Calculated properties

Crystal	Symmetry	System	Theory	Remark	Result	lab value
zinc-blende BeTe(100) grown on cubic GaAs(100), coincidence cell 2	-	-	HSE	this method missed its lab check	band offset CBM(BeTe) − CBM(GaAs) 1.18 eV	-
GaCrV	I4mm	-	r2SCAN shifted to the HSE06 gap	-	zero-frequency electronic refractive index 4.42; optical permittivity ε_opt 19.5; 589 nm refractive index 5.86; birefringence in the long-wavelength limit 0.205; birefringence at 589 nm 0.733; direct absorption onset at α = 1 μm⁻¹ 1.62 eV	-
UAsTe(100) slab	P4/nmm	8.1 Å slab	r²SCAN	-	workfunction 4.6 eV	-
Cr2Zr3N5	C2/m	-	HSE12s	-	calculated band gap 0.0 eV	-
K5TeO6	C2/m	-	r²SCAN	-	average volume per atom 17 Å^3/atom	-
ZnNa2Si3O8	P21	-	r²SCAN	-	max. EO coefficient r_ij 0.45 pm/V; maximum electro-optic figure of merit n³r 1.70 pm/V; highest n³r normalized by the relative permittivity in the field direction 0.25 pm/V	-
BaSrZrS4	P21/m	on the lattice of BaSrTiS4	GGA-PBEsol	-	frequency of the lowest Γ-point optical mode (negative values denote imaginary frequencies) -68.36 cm-1; ⟨ε_∞⟩ 5.720; n_avg (long-wavelength limit, mean over directions) 2.392	-
CuYPbSe2S	Cmcm	-	r²SCAN	-	mean Bader effective charge Q_B of Pb 1.11 e; mean Bader effective charge Q_B of Y 1.95 e; mean Bader effective charge Q_B of Cu 0.34 e; mean Bader effective charge Q_B of Se -1.10 e; mean Bader effective charge Q_B of S -1.20 e	-
VTiSi	P4/nmm	+2% strain along [100], no Poisson relaxation	N12	-	N(E) within ~0.2 eV of E_F 0.568 states/eV per atom; energy relative to the unstrained structure 3.351 meV per atom; uniaxial stress (+ tensile, − compressive) 3.989 GPa	-
AlCuSeS	Cc	-	r2SCAN shifted to the HSE06 gap	-	zero-frequency electronic refractive index 2.45; optical permittivity ε_opt 6.00; 589 nm refractive index 2.59; birefringence in the long-wavelength limit 0.040; birefringence at 589 nm 0.046; direct absorption onset at α = 1 μm⁻¹ 2.89 eV	-
BaMg2In2N4	P63/mmc	-	r²SCAN	-	calculated minimum direct band gap 1.18 eV	-
Rb3CeP2S8	P21	-	r2SCAN+rVV10	-	mean Bader effective charge Q_B of Rb 0.84 e; mean Bader effective charge Q_B of Ce 1.92 e; mean Bader effective charge Q_B of P 1.63 e; mean Bader effective charge Q_B of S -0.96 e	-
HfAgBa2Se5	Cmc21	-	r2SCAN+rVV10	-	silver electric field gradient (V_zz) -6.55 ×10²¹ V/m²; Ag quadrupolar asymmetry parameter η_Q 0.50; hafnium electric field gradient (V_zz) -12.7 ×10²¹ V/m²; Hf quadrupolar asymmetry parameter η_Q 0.45; unsigned quadrupole coupling constant (QCC) of Hf 1034 MHz; highest ν_NQR(Hf) 217 MHz	-
CuSbTe(011) slab	Pbcn	-	r²SCAN	-	surface energy σ 0.3 J/m2	-
CuSbF6 (copper(I) hexafluoroantimonate)	Fm-3m	electron transport	r2SCAN + spin-orbit coupling	The undoped crystal's own electrons and holes change the coefficient by 10 μV/K or more up to 10²⁰ per cm³ at 300 K, up to 10²⁰ at 600 K and up to 10²⁰ at 900 K, and the second set's often at heavier doping and lower temperature too. Those values hang on the overlap, and on giving electrons and holes the same relaxation time. r2SCAN can close a real gap. HSE06 gives these bands a gap of 0.42 eV	thermoelectric power at 600 K and a carrier density of 1e+18 cm⁻³ -30 μV K⁻¹; thermoelectric power at 600 K and a carrier density of 1e+19 cm⁻³ -30 μV K⁻¹; thermoelectric power at 600 K and a carrier density of 1e+20 cm⁻³ -34 μV K⁻¹; thermoelectric power at 600 K and a carrier density of 1e+21 cm⁻³ -34 μV K⁻¹	-
InAu2Y	-	film, in (11-20) orientation,, slab thickness of about 9 Å, surface indexed in the ordered cell	GGA-PBEsol	-	lattice constant a 8.119 Å; b 8.895 Å; mean NN distance 2.852 Å; geometric thickness (center to center of the outermost atoms) 7.510 Å	-
RuNiBa3SbO9	P-3m1	-	r2SCAN+U	-	size of the spin moment per nickel atom with spin-orbit interaction included 1.72 μ_B; size of the spin moment per ruthenium atom with spin-orbit interaction included 1.42 μ_B	-
Au2PdMg3La3	P-62m	-	r²SCAN	-	width of the hyperbolic region 0.00 eV; mean ε2 over 800–2500 nm (interband only, no Drude term) 36	-
φ-In2Ag	I4/mcm	substitutional Co impurity at the Ag site (CoAg), 1 in every 8 substituted	r²SCAN	-	energy of substitution 0.7 eV	-
beta-Zn2BaAs2	-	-	r²SCAN	-	lightness in the CIE L*a*b* color space 70; CIELAB a* (+ red, − green) -1; b* coordinate in CIELAB colour space -5; C*_ab 5	-
CoNiTe4	P2/m	-	r2SCAN+rVV10	-	shear modulus of elasticity 22.9 GPa; Young modulus 59.6 GPa; Poisson coefficient 0.30; theoretical density 7.67 g/cc; B 41.4 GPa; A_U 2.6	-
Cr5CsS8	C2/m	-	r²SCAN	-	elastic tensor component C44 42.8 GPa; elastic tensor component C55 30.8 GPa; elastic tensor component C66 44.2 GPa; elastic tensor component C15 0.3 GPa; elastic tensor component C25 7.3 GPa; elastic tensor component C35 16.1 GPa	-
Rh5Y2B2Sb	P4/mbm	-	r²SCAN	-	N(E_F) 0.28 per eV per atom	-
CrF3	R-3c	-	vdW-DF2	-	Cr spin magnetic moment m_s 2.35 μ_B	ordered moment 3 μB (for Cr, 4.2 K)